Crystal, Space group, Method, Result
Li2SiS3, Pna21, r2SCAN meta-GGA, unit cell volume 468.5 Å³; number of atoms in the cell 24
W3Ta2Mo7, No. 71, DFT (PBEsol), volume of the conventional unit cell 377.6 Å³; number of atoms in the cell 24